Calculated properties

With r2SCAN, we obtain for Sr4Zn3Si5 (strontium zinc silicide) (P-6m2, No. 187) a ρλ along the worst axis of 664 ×10⁻¹⁶ Ω m².
With r2SCAN, we obtain for intermetallic Y8RuGa2 (C2/m, No. 12) a ρλ along the worst axis of 42.5 ×10⁻¹⁶ Ω m² and a spin polarization of the current of 1 %.
With r2SCAN, we obtain for intermetallic Y4Co4Al (C2/m, No. 12) a ρλ along the worst axis of 38.6 ×10⁻¹⁶ Ω m².
With r2SCAN, we obtain for intermetallic MoCr2MnAl2 (P4mm, No. 99) a ρλ along the worst axis of 66.7 ×10⁻¹⁶ Ω m² and a spin polarization of the current of 52 %.